Calculated properties

compound, symmetry, system, theory, remark, result
Hf2Ge, "I4/mcm, No. 140", -, GGA-PBEsol, without LO-TO splitting, highest optical phonon frequency at Γ 259 cm^-1
orthorhombic calcium metagermanate perovskite, -, T = 600 K, r²SCAN, -, lattice thermal conductivity along the a axis 4.7 W/mK; lattice thermal conductivity along [010] 4.9 W/mK; lattice thermal conductivity along the c axis 4.5 W/mK
CuIrTe4, "C2/m, No. 12", -, r2SCAN+rVV10, -, V/N 24.3 Å3/atom
Ti4SbAs2P, "P-3m1, No. 164", -, r²SCAN, -, shear modulus G 66.6 GPa; modulus of elasticity 167 GPa; ν 0.25; density 5.71 g cm⁻³; inverse volume compressibility 111 GPa; universal anisotropy index (5G_V/GR + KV/KR − 6) 0.86
TiCu3, "Pm-3m, No. 221", -, SCAN, doubtful: the cell isn't fully relaxed, density of states within about 0.2 eV of the Fermi energy 1.188 states/eV per atom; mean Fermi speed 2.735 10⁵ m/s; spin polarisation near the Fermi level 42.60 %; maximum spin magnetic moment on a single atom 0.915 Bohr magnetons
KLa2NbO6, "C2/m, No. 12", n-type carriers, HSE06 + SOC, -, maximum S²σ/τ at 300 K 7.6 ×10¹⁰ W/(m K² s); maximum S²σ/τ at 600 K 13 ×10¹⁰ W/(m K² s); maximum S²σ/τ at 900 K 16 ×10¹⁰ W/(m K² s)
Pd8GeSb2, "Immm, No. 71", -, r²SCAN, -, nearest-neighbour bond length d(Pd–Ge) 2.52 Å; nearest-neighbour bond length d(Pd–Sb) 2.63 Å
VCr2Ni9, "P4/mmm, No. 123", -, r²SCAN, -, saturation magnetization 0.48 T; spin polarization P at the Fermi energy 86 %